Calculated properties

| Formula | Symmetry | Case | Method | Remark | Result |
|---|---|---|---|---|---|
| Cu2InAlS4 | I-4 | S vacancy (V(S)), under the most favorable growth conditions for the defect | r2SCAN with HSE06 band edges | - | formation energy with Fermi level in mid gap 1.65 eV |
| MoxW1−xSe2 (x = 0.111) | P6_3/mmc | randomly mixed alloy | hybrid DFT (HSE06) | - | calculated band gap with spin-orbit coupling 1.41 eV; calculated least direct gap 1.92 eV; calculated gap bowing 0.06 eV |
| Ti4NiAg | P4/mmm | - | r2SCAN+rVV10 | - | bulk modulus 136 GPa |
| Sc2Se3 | C2/m | - | HSE06 + spin-orbit coupling | - | undoped Seebeck coefficient with scattering by density of states (600 K) 258 μV/K; undoped Seebeck coefficient with scattering by density of states (900 K) 182 μV/K |
| monoclinic ZrO2 | P21/c | Ca on Zr's site next to a vacancy of O | DFT (r2SCAN) | the host may rearrange around Ca_Zr–v_O(+2); a lower state of Ca_Zr–v_O(+2) may be missing | transition level above valence band (+2/0) 0.19 eV |
| Ru2PtNiAl4 | P4mm | - | PBEsol+DMFT | - | largest lasting moment of a d shell in the paramagnet 0.091 μB; largest instantaneous moment of a d shell 1.366 μB; mass enhancement of the quasiparticles 1.121 |
| CuCd2ScTe4 | I-42m | on the lattice of CuCd2GaTe4 | hybrid DFT (HSE06) | - | bulk modulus 53 GPa |
| Ag6Ga2Al | P-1 | - | DFT (r2SCAN) | - | interband ε2 (0.5 eV) 93; interband ε2 (0.75 eV) 59; interband ε2 (1 eV) 41; interband ε2 (1.25 eV) 31; interband ε2 (1.5 eV) 26; interband ε2 (2 eV) 19 |
| 4H-silicon carbide | - | Ge-Be pair (Ge(Si)–Be(Si)) | DFT (r2SCAN) | - | transition level above valence band (0/-1) 0.17 eV; transition level above valence band (-1/-2) 0.83 eV |
| Zr3WN6 | Cmc21 | - | DFT (r2SCAN) | - | highest polar longitudinal frequency 946 cm-1 |
| CsRbPbF6 | P312 | - | DFT (r2SCAN) | - | formation energy -2.59 eV per atom |
| LiSc2BiO6 | R3 | - | DFT (r2SCAN) | - | volume 12.1 Å³ per atom |
| Mg30ZnFeO32 | P4/mmm | - | r2SCAN+U | - | field gradient Vzz (Zn) 0.185 ×10²¹ V/m²; field gradient's asymmetry (Zn) 0.40; quadrupole coupling size (Zn) 0.546 MHz; highest NQR line (Zn) 0.159 MHz; field gradient Vzz (Fe) 19.8 ×10²¹ V/m²; field gradient's asymmetry (Fe) 0.08 |
| Na2Y3(TeO3)4Cl3 | C2/c | - | DFT (r2SCAN) | - | electron density of states mass 2.3 m_e; effective density of conduction states at 300 K 8.8e+19 per cm³; distance to the next conduction band 0.00 eV; hole mass 3.4 m_e; hole density of states mass 5.3 m_e; effective density of valence states at 300 K 3.1e+20 per cm³ |
| Y3CuGeSe7 | P6_3 | H interstitial (H(i)), under the most favorable growth conditions for the defect | r2SCAN with HSE06 band edges | - | formation energy with Fermi level in mid gap 1.93 eV |
| Hf2AsS2 | R-3m | - | r2SCAN+rVV10 | - | quadrupole coupling size (As) 18.4 MHz; highest NQR line (As) 9.22 MHz; field gradient Vzz (S) -0.50 ×10²¹ V/m²; field gradient's asymmetry (S) 0.00; quadrupole coupling size (S) 0.843 MHz; highest NQR line (S) 0.422 MHz |
| GeSi2O6 | C2/c | - | r2SCAN + spin-orbit coupling | - | valence spin splitting 0.00 meV; valence spin splitting coefficient α 0.00 eV Å; conduction spin splitting 0.00 meV; conduction spin splitting coefficient α 0.00 eV Å |
| Pd7Te | Fm-3m | - | DFT (r2SCAN) | - | magnetic moment 0.00 μB per atom |
| C15H12MoN2O6 | P-1 | - | r2SCAN+rVV10 | - | volume 9.9 Å³ per atom |
| Rb3InP2 | P-1 | - | hybrid DFT (HSE06) | - | calculated least direct gap 1.15 eV; calculated band gap with spin-orbit coupling 1.15 eV |
| La2Zn3Cd5 | C2 | - | MACE-MPA-0 (machine-learned potential) | without LO-TO splitting | highest zone-center phonon 196 cm⁻¹ |
| Hf2MnIr | Fm-3m | - | DFT (r2SCAN) | - | states at Fermi level with spin-orbit coupling 0.10 per eV per atom; cohesive energy with spin-orbit coupling 6.04 eV/atom |
| CuAuSe4 | P2_1/m | F-on-Se substitution (F(Se)), 2e site (0.65, 0.25, 0.07) | hybrid DFT (HSE06) | - | transition level above valence band (+1/0) 0.47 eV; transition level below conduction band (+1/0) 0.02 eV |
| Y4BiAs2 | Cmcm | - | r2SCAN+rVV10 | - | states at the Fermi level per eV per atom of its element (Y 4d) 0.76; states at the Fermi level per eV per atom of its element (Bi 6s) 0.004; states at the Fermi level per eV per atom of its element (Bi 6p) 0.083; states at the Fermi level per eV per atom of its element (As 4s) 0.004; states at the Fermi level per eV per atom of its element (As 4p) 0.063 |